Computed values

r2SCAN meta-GGA predicts that Sc₄CoIr₂Zn (R3̄m, no. 166) has a log-log slope of magnetic moment versus volume of 1.71 and a K of 130 GPa.
DFT (PBEsol) predicts that Ba₃Y₄O₉ (R3̄, no. 148) (on the lattice of Ba3In4O9) has a min. optical phonon freq. at Γ (imag. as negative) of -169.9 cm-1, a mean electronic dielectric constant ε∞ of 4.398, a long-wavelength refractive index n∞ averaged over polarisation directions of 2.097 and a double refraction (ne − no) of 0.027.